Calculated properties

Experimentally, CdGa2S4 (I-4) has a heat capacity of 162 J/(mol K) (300 K) and a standard entropy of 226.1 J/(mol K) (298 K, heat capacity integration). PBEsol predicts that defect chalcopyrite CdGa2S4 (I-4) has a lowest ω_opt(Γ) (< 0 if imaginary) of 81.34 1/cm, a mean coefficient of linear thermal expansion at room temperature of 7.850 10⁻⁶/K, a Grüneisen γ(300 K) of 0.577, an isobaric heat capacity C_p at room temperature of 157.85 J/(mol K) and an entropy at 298.15 K of 213.43 J/(mol K).

PET-OMAD-S (machine-learned potential) gives BaSn (Cmcm) a lowest ω_opt(Γ) (< 0 if imaginary) of 50.33 1/cm, a mean coefficient of linear thermal expansion at room temperature of 16.19 10⁻⁶/K, a Grüneisen γ(300 K) of 1.198, an isobaric heat capacity C_p at room temperature of 50.10 J/(mol K) and an entropy at 298.15 K of 103.48 J/(mol K).